Simulation summary

Within DFT (r2SCAN), monoclinic Pd8AsTe2 (space group C2/m) is found to have a Fermi-level DOS projected onto Pd 4d orbitals (per eV per Pd atom) of 0.28, a Fermi-level DOS projected onto As 4s orbitals (per eV per As atom) of 0.096, a Fermi-level DOS projected onto As 4p orbitals (per eV per As atom) of 0.35, a Fermi-level DOS projected onto Te 5s orbitals (per eV per Te atom) of 0.069 and a Fermi-level DOS projected onto Te 5p orbitals (per eV per Te atom) of 0.42. Within r²SCAN with HSE06 band edges, an O monovacancy in monoclinic Ba2Ti4O9F2 (space group C2/m) (site 2a at 0 0 0, in the growth that favours it most) (remark: further charges may be stable) is found to have a ΔEf(q = +2) with the Fermi energy at the VBM of -5.47 eV. tetragonal Ag4SiP8 (space group I4_1/a) was studied in r²SCAN shifted to the HSE06 gap, where its long-wavelength index of refraction equals 3.44, its ε_inf equals 11.9, its n(589 nm) equals 4.42, its long-wavelength birefringence equals 0.055, its optical anisotropy Δn (589 nm) equals 0.001 and its E_onset (direct absorption, α = 1/μm) equals 2.01 eV. BaAg2Sn (space group R-3m) was studied in DFT (PBEsol), where its directionally averaged resistivity–mean free path product equals 22.28 10⁻¹⁶ Ω m², its ρλ perpendicular to the c-axis equals 17.40 10⁻¹⁶ Ω m², its ρλ along the c-axis equals 50.78 10⁻¹⁶ Ω m², its Poisson's ratio from the Hill-averaged bulk and shear moduli equals 0.289, its longitudinal sound velocity vl (polycrystalline) equals 3.164 km/s and its polycrystalline transverse sound velocity equals 1.724 km/s. Within r²SCAN+rVV10 with HSE06 band edges, monolayer HfS2 on RuO2(110) (remark: this method failed a lab check: a barrier's change between two contacts, against spectra) is found to have a ΦBn of 0.636 eV and a ΦBp of 1.417 eV. Within r²SCAN with HSE06 band edges, a Zr substitutional on Lu in monoclinic Lu2Ti4O11 (space group C2/c) (remark: further charges may be stable) is found to have a ZPL position for hole capture by a center of charge 0 of 4.15 eV, a lattice reorganization energy λ (h⁺ capture, initial q = 0) of 0.37 eV, an average vibrational quantum for hole capture by a center of charge 0 of 79 meV, a lower-bound Huang-Rhys factor for capture of a hole by the defect with charge 0 of 4.6 and a PL band maximum ħω_max for radiative capture of a VBM hole in charge state 0 of 3.79 eV. triclinic Ca2NiSbO6 (space group P-1) was studied in r²SCAN+U and HSE06, where its ν of the strongest IR band equals 631 cm^-1, its band strength A of the most intense IR absorption equals 798 km/mol, its sum of IR intensities equals 8189 km/mol and its largest ωLO among the polar modes equals 742 cm^-1. Within DFT (r2SCAN), tetragonal tin(IV) oxide (space group I-42d) is found to have a net magnetization of 0.00 μB/atom. monoclinic Sn2SeTe (space group Cm) (-1% uniaxial strain along [100]) was studied in r²SCAN+rVV10, where its mh* (harmonic average over directions) equals 0.156 m0, its E(ε) − E(0) equals 0.535 meV atom⁻¹ and its uniaxial normal stress (compression negative) equals -0.550 GPa. Within DFT (r2SCAN), TiVMn2 (space group Fm-3m) is found to have a ⟨q_Bader⟩(Ti) of 1.14 e, a ⟨q_Bader⟩(V) of 0.60 e and a ⟨q_Bader⟩(Mn) of -0.87 e. monoclinic ZrTiS6 (space group Pm) was studied in r²SCAN+rVV10, where its max. phonon frequency equals 578 cm^-1, its highest LO phonon frequency at Γ equals 575 cm^-1, its average phonon frequency ⟨ω⟩ equals 246 cm^-1, its Debye temperature ΘD based on the mean phonon frequency ⟨ω⟩ equals 472 K, its widest gap in the phonon density of states equals 136 cm^-1 and its zero-point vibrational energy (ZPVE) equals 45.7 meV atom⁻¹. Mg3AlB8 (space group P6/mmm) was studied in OFR2, where its calculated Eg equals 0.00 eV. Within r²SCAN0, stannite Cu2HgSiTe4 (space group I-42m) is found to have a calculated Eg (direct) of 1.623 eV. orthorhombic Y6Pd5Zn (space group Cmmm) was studied in DFT (r2SCAN), where its width of the photon-energy range with hyperbolic dispersion equals 0.00 eV and its mean ε2 over 800–2500 nm (interband only, no Drude term) equals 19. a (1 0 3)-oriented Magnéli phase V6O11 surface was studied in r²SCAN+U, where its surface energy per unit area equals 0.83 J/m2. orthorhombic V2Se5 (space group Pmmn) was studied in rev-vdW-DF2, where its average volume per atom equals 28.5 Å3/atom. cubic K3TaPo4 (space group I-43m) was studied in r²SCAN+rVV10 shifted to the HSE06 gap, where its α at 589 nm (direct transitions only) equals 11 per μm and its ideal PCE at 0.5 μm absorber thickness (direct transitions only) equals 31.1 %. Within rVV10, WMo3Se8 (space group P-6m2) is found to have a heat of formation of -0.56 eV/atom. monoclinic LaRh3P2 (space group C2/m) was studied in DFT (r2SCAN), where its P 3p orbital occupancy per atom equals 3.5 and its barycentre of the filled part of the P 3p band referenced to the Fermi energy equals -4.73 eV. Within DFT (r2SCAN), monoclinic Hg2(HF2)F4 (space group C2/m) is found to have a Fermi-level DOS projected onto Hg 5d orbitals (per eV per Hg atom) of 0.43, a Fermi-level DOS projected onto H 1s orbitals (per eV per H atom) of 0.00 and a Fermi-level DOS projected onto F 2p orbitals (per eV per F atom) of 0.24. InGaP2 (space group R3m) was studied in hybrid DFT (HSE06), where its net magnetization equals 0.00 μB/atom. monoclinic K3PuF6 (space group P2_1/c) was studied in r²SCAN shifted to the HSE06 gap, where its long-wavelength index of refraction equals 1.43, its ε_inf equals 2.04, its n(589 nm) equals 1.44, its long-wavelength birefringence equals 0.012, its optical anisotropy Δn (589 nm) equals 0.013 and its Abbe value equals 74. a (0 0 1)-oriented monoclinic beryllium diphosphide surface (space group C2/c) (top layer BeP, then 2 P, from the bulk band edges) was studied in DFT (r2SCAN), where its CBM depth below vacuum equals 3.92 eV. tetragonal V2Ir3Si (space group P4/mmm) was studied in SevenNet-l3i5 (machine-learned potential), where its isotropic shear modulus μ (Hill approximation) equals 109.3 GPa, its VRH-averaged elastic modulus E equals 293.8 GPa, its elastic stiffness constant C11 equals 463.1 GPa, its elastic stiffness constant C12 equals 199.2 GPa, its elastic stiffness constant C13 equals 252.4 GPa and its elastic stiffness constant C33 equals 489.2 GPa. Within HSE06 + spin-orbit coupling, electrons in monoclinic CdGeAsP (space group Cc) is found to have a maximum power factor divided by relaxation time at 300 K of 1.3 ×10¹⁰ W/(m K² s), a maximum power factor divided by relaxation time at 600 K of 10 ×10¹⁰ W/(m K² s) and a maximum power factor divided by relaxation time at 900 K of 31 ×10¹⁰ W/(m K² s). orthorhombic BaRu2Ge2 (space group Fddd) (+3% biaxial strain in the (010) plane) was studied in PBEsol+DMFT, where its largest screened d-shell local moment in the paramagnetic phase equals 0.077 μB, its instantaneous d-shell moment (maximum over sites) equals 1.438 μB and its mass enhancement m*/m equals 1.140. Within DFT (r2SCAN), orthorhombic magnesium dititanate (space group Cmc2_1) is found to have a phonon free energy Fph(50 K) of 74 meV atom⁻¹, a phonon free energy Fph(100 K) of 73 meV atom⁻¹, a phonon free energy Fph(200 K) of 67 meV atom⁻¹, a phonon free energy Fph(298 K) of 53 meV atom⁻¹, a phonon free energy Fph(600 K) of -22 meV atom⁻¹ and a phonon free energy Fph(1000 K) of -176 meV atom⁻¹. A S monovacancy in zinc-blende beryllium monosulfide (space group F-43m) was studied in r²SCAN with HSE06 band edges, where its ε(+2/+1) − Ev equals 2.11 eV, its Ec − ε(+2/+1) equals 1.98 eV, its ε(+1/0) − Ev equals 2.32 eV and its Ec − ε(+1/0) equals 1.77 eV. Within DFT (r2SCAN), orthorhombic LiPuZrS4 (space group Imma) is found to have a nearest-neighbour bond length d(Li–S) of 2.47 Å, a nearest-neighbour bond length d(Zr–S) of 2.56 Å and a nearest-neighbour bond length d(Pu–S) of 2.76 Å. A Si substitutional on As in tetragonal MgAs4 (space group P4_12_12) (site 8b at 0.07 0.68 0.8) was studied in r²SCAN with HSE06 band edges, where its 0–0 transition energy for electron capture starting from charge state 0 equals 1.12 eV, its lattice relaxation energy for electron capture by the 0 charge state equals 0.37 eV, its mean phonon energy ħω for electron capture at q = 0 equals 29 meV, its lower-bound Huang-Rhys factor for capture of an electron by the defect with charge 0 equals 12.9, its classical activation energy for non-radiative electron capture by a centre of charge 0 equals 0.39 eV and its peak emission energy Eem for electron capture at charge 0 (if radiative) equals 0.76 eV. Ca2CoO4 (space group Immm) was studied in r²SCAN+U, where its EFG tensor eigenvalue Vzz for Ca equals -1.99 ×10²¹ V/m², its asymmetry parameter η of the Ca EFG tensor equals 0.15, its size of the Ca NMR quadrupolar coupling CQ equals 1.96 MHz, its max. NQR freq. (Ca) equals 0.420 MHz, its EFG tensor eigenvalue Vzz for Co equals -11.8 ×10²¹ V/m² and its asymmetry parameter η of the Co EFG tensor equals 0.63. rhombohedral GaAlAsP (space group R3m) (at 300 K) was studied in DFT (r2SCAN), where its 50% quantile of the κL-weighted phonon frequency distribution equals 67 cm^-1 and its 90% quantile of the κL-weighted phonon frequency distribution equals 126 cm^-1.